Within r²SCAN, Zn<sub>2</sub>Cd<sub>3</sub>S<sub>5</sub> (Cm, No. 8) is found to have a unit cell volume of 457.9 Å³ and a number of atoms in the cell of 20.